DFT results

| formula | space group | system | method | remark | configurational energy relative to the ordered Cm structure containing 46% unlike pairs [meV/atom] |
|---|---|---|---|---|---|
| Cd2PbSe4Zn | P1 | P1 ordering, 58% unlike pairs | LDA | doubtful: it includes the strain energy of another functional's geometry | -20.01 |